Calculated properties

| compound | space group | functional | result | experiment |
|---|---|---|---|---|
| orthorhombic PuTeBr | Cmcm, orthorhombic | r2SCAN+rVV10 | energy above hull 70 meV/atom; cohesive energy 4.14 eV/atom; density 6.83 g/cm³; formation energy with spin-orbit coupling -1.528 eV/atom | - |
| monoclinic Cu$_2$In$_2$Te$_3$S | C2, monoclinic | r2SCAN+rVV10 | energy above hull 20 meV/atom; cohesive energy 3.41 eV/atom; density 5.86 g/cm³; formation energy with spin-orbit coupling -0.383 eV/atom | - |
| half-Heusler TiNiGe | F$\bar{4}$3m, cubic | r2SCAN | energy above hull 0.0 meV/atom; cohesive energy 5.15 eV/atom; density 6.71 g/cm³ | TiNiGe (NiTiSi type, Pnma): density = 7.11 g/cm³ (293 K, X-ray density, X-ray diffraction) |
| triclinic Mn$_5$Ti(PO$_4$)$_6$ | P1, triclinic | r2SCAN+U | energy above hull 37 meV/atom; density 3.38 g/cm³ | - |